Sc3PtGa2 (P4/mmm, no. 123) was studied in r²SCAN, where its R(450 nm) equals 50 %, its R(550 nm) equals 55 %, its R(633 nm) equals 58 % and its R(650 nm) equals 59 %. Li2IrIn (F-43m, no. 216) was studied in r²SCAN, where its C11 equals 107 GPa, its C12 equals 82.9 GPa and its C44 equals 53.9 GPa.